First-principles data

[r2SCAN+rVV10] Mg₄MnSe₅ in I4̄: entropy of lattice vibrations at 50 K = 44 J/(mol K), entropy of lattice vibrations at 100 K = 118 J/(mol K), entropy of lattice vibrations at 200 K = 244 J/(mol K), entropy of lattice vibrations at 298 K = 332 J/(mol K), entropy of lattice vibrations at 600 K = 499 J/(mol K), entropy of lattice vibrations at 1000 K = 625 J/(mol K)